First-principles data

CsRb3Pd2Te4 (space group C2, monoclinic) by SCAN (remark: doubtful: it includes the strain energy of another functional's geometry) → energy relative to the composition-weighted average of Cs2PdTe2 and Rb2PdTe2 in their Immm forms 3.642 meV per atom